r²SCAN gives LuPdTe (F4̄3m) a volume of 24 Å³/atom.
isotropic Eliashberg theory in PBEsol predicts that SrAg₂ (Imma) has a superconducting critical temperature Tc from the isotropic Eliashberg equations of 0.0 K.
VASP (PBE, rigid bands) predicts that H|Si2Ge4|H at −1.5% strain with 8×10¹² holes per cm² has a bandgap Stark shift of -182 meV.
r²SCAN gives TlIn3Te6 (Pm) a density of 4.26 g cm⁻³ and an E_coh of 2.58 eV/atom.
GGA-PBEsol gives fcc Ag ((001) biaxial strain, ε = +1.5%) a phonon-limited basal-plane resistivity at 300 K of 1.694 μΩ-cm, a 300 K lattice-scattering resistivity along c of 1.693 μΩ-cm, an electron-phonon coupling parameter of 0.126 and an electronic mean free path at T = 300 K of 51.17 nm. Measurements on unstrained Ag (Fm-3m) find a resistivity of 1.6 μΩ cm (bulk) and an electron–phonon coupling constant of 0.1 (point-contact (transport-like) lambda, free-electron model, point-contact spectroscopy). Measurements on unstrained Ag (cubic, Fm-3m) find a resistivity of 1.59 μΩ cm (293 K).
r²SCAN predicts that NiPdZn₂ (P4/mmm) has an electron-phonon resistivity at 300 K of 4 μΩ-cm.
r²SCAN predicts that HfTaC2 (P4/mmm) (remark: doubtful: it includes the strain energy of another functional's geometry) has a formation energy referenced to the Fm3̄m phases of TaC and HfC of -30.69 meV atom⁻¹.
r²SCAN+U predicts that Cs2V5O13 (I4mm) has a density of 3.38 g cm⁻³ and a formation energy with respect to competing phases of -6 meV atom⁻¹. Measurements on it find a density of 3.39 g/cm³ (tetragonal).
r²SCAN+rVV10 predicts that BiIr₂SbS₂ (P2₁) has a modulus of rigidity (G) of 91 GPa and a Young's modulus of 226 GPa.
r²SCAN predicts that Ta2CAs (P63/mmc) has an incompressibility of 224 GPa.
r²SCAN predicts that AgF2 (P42/mnm) has a density of 5.55 g cm⁻³, a formation energy with respect to competing phases of 40 meV atom⁻¹ and an E_coh of 2.83 eV/atom. Measurements on AgF2 (orthorhombic, Pbca) find a density of 5.942 g/cm³.
r²SCAN predicts that Nd₂O₃ (R3̄c) has a density of 6.71 g cm⁻³ and a formation energy with respect to competing phases of 49 meV atom⁻¹. When Nd2O3 (P-3m1) is measured, the density is 7.24 g/cm³ (293 K).
rVV10 predicts that a two-dimensional (2D) nanosheet of WMoTe₄ (Pmmn) (layer count 1) has a cleavage energy of 0.5 J/m2.
GGA-PBEsol predicts that GaAlN2 (R3m) has a lowest zone-centre optic mode frequency (negative when imaginary) of 175.4 1/cm, a Tr(κL)/3 at 300 K of 143.1 W/(m·K), a κL perpendicular to c at 300 K of 160.8 W/(m·K), a c-axis component of the lattice thermal conductivity tensor at 300 K of 107.9 W/(m·K) and an orientation-averaged phonon thermal conductivity at 300 K for isotopically pure material of 155.0 W/(m·K).
r²SCAN gives KNaTl (Cmcm) a net spin moment of 0.0 μB/atom.
r²SCAN+rVV10 predicts that Cs₂SrCl₄ (I4/mmm) has a density of 3.06 g cm⁻³, a formation energy with respect to competing phases of 41 meV atom⁻¹ and an E_coh of 3.82 eV/atom.
r²SCAN gives KGaF₄ (P6̄) a density of 3.34 g cm⁻³, a formation energy with respect to competing phases of 41 meV atom⁻¹ and an E_coh of 4.19 eV/atom.
HSE06@PBE gives cubic Ca₂Si a calculated Eg of 1.1 eV. In experiments on Ca2Si (Pnma), the band gap is 0.9 eV (298 K).
HSE predicts that LiTlI₂ (I4/mcm) has a calculated Eg of 2.0 eV.
HSE gives Rb₃Ag₃As₂ (R3̄m) a calculated minimum direct band gap of 1.91 eV.
VASP (PBEsol with hybrid band edges) predicts that Ta-doped WSe₂ (10^18 cm⁻³) grown at 600 °C with an anion share of 0.1 has a log10 p (cm^-3) of 17.27, an acceptor depth of 0.158 eV and a supersaturation Δμ of -0.826 eV.
GGA-PBE predicts that NiAl₂ (P3̄m1) has a lowest zone-centre optic mode frequency (negative when imaginary) of 166.7 1/cm.
r²SCAN+rVV10 predicts that CuSiO₃ (Pmma) has an energy of antiparallel relative to parallel spins with identical cell and atomic positions of -2.4 meV per magnetic atom, a Δ(E_AFM − EFM) per +1% volumetric strain of 0.00 meV per magnetic atom, a moment magnitude with parallel spin alignment relative to that with antiparallel alignment of 1.00 and a relative volume excess of the ferromagnetic state over the antiparallel spin state of 0.00 %.
LAK gives K₂NaP (P6₃/mmc) a density of 1.86 g cm⁻³ and a formation energy with respect to competing phases of -25 meV atom⁻¹.